DFT results

Crystal & Symmetry & Functional & Energy above hull [meV/atom] & Cohesive energy [eV/atom] & Density [g/cm³] \\
\hline
Cs4RuO5 & C2 & DFT-r2SCAN & 0.0 & 3.77 & 5.04 \\